Calculated properties

- film of YSi₂(112̄0) (P6/mmm) on La₂O₃(011̄1) (P3̄m1): r2SCAN+rVV10 with HSE06 band edges (remark: this method failed a lab check: a barrier's change between two metals on one substrate) n-type Schottky barrier height 2.01 eV, p-type Schottky barrier height 3.26 eV
- amorphous Ba0.5Nb0.5O1.27N0.32 on 4H-SiC: r2SCAN with hybrid band edges (remark: a learned potential made the glass; this method failed a lab check: barrier for electrons) conduction band offset (barrier for electrons) 0.152 eV
- interface between BeAu and AlN(0001): r2SCAN with HSE06 band edges (remark: this method failed its lab check) n-type Schottky barrier height 2.98 eV, p-type Schottky barrier height 2.63 eV
- Ba₀.₈Ga₀.₂O₀.₈N₀.₂/3C-SiC stack: r2SCAN with hybrid band edges (remark: a learned potential made the glass; this method failed its lab check) conduction band offset (barrier for electrons) 0.769 eV, valence band offset (barrier for holes) -0.463 eV
- amorphous Al0.8Si0.2O0.64N0.64 on InGaAs2: r2SCAN with hybrid band edges (remark: a learned potential made the glass; this method failed its lab check) conduction band offset (barrier for electrons) 2.698 eV, valence band offset (barrier for holes) 1.896 eV
- film of Mg(0001) (P6₃/mmc) on LiF(100) (Fm3̄m): r2SCAN+rVV10 with HSE06 band edges (remark: this method failed a lab check: a barrier's change between two metals on one substrate) n-type Schottky barrier height 5.73 eV, p-type Schottky barrier height 6.12 eV
- interface between Zr₂Ag and AlN(101̄0): r2SCAN with HSE06 band edges (remark: this method failed its lab check) n-type Schottky barrier height 2.30 eV, p-type Schottky barrier height 3.31 eV
- interface between TiSi₂ and Ga₂AsP(001): r2SCAN with HSE06 band edges (remark: this method failed a lab check: a barrier's change between two contacts on one III–V crystal; this method failed a lab check: a barrier's change between two nitrides or other such compounds on Si or Ge) n-type Schottky barrier height 0.98 eV, p-type Schottky barrier height 0.83 eV
- LaPt5 on AlGaN2(0001): r2SCAN with HSE06 band edges (remark: this method failed its lab check) n-type Schottky barrier height 2.10 eV, p-type Schottky barrier height 2.08 eV
- Bi(0001) on CdF₂(111): r2SCAN+rVV10 with HSE06 band edges n-type Schottky barrier height 0.283 eV
- film of TaN(101̄0) (P6̄2m) on InGaZnO₄(112̄0) (R3m): r2SCAN+rVV10 with HSE06 band edges (remark: this method failed a lab check: a barrier's change between two metals on one substrate) n-type Schottky barrier height -0.115 eV, p-type Schottky barrier height 3.10 eV
- film of VN(100) (Fm3̄m) on InGaSb₂(001) (P4̄m2) [zincblende (100)]: r2SCAN+rVV10 with HSE06 band edges (remark: this method failed a lab check: a barrier's change between two metals on one substrate) n-type Schottky barrier height 0.24 eV, p-type Schottky barrier height -0.12 eV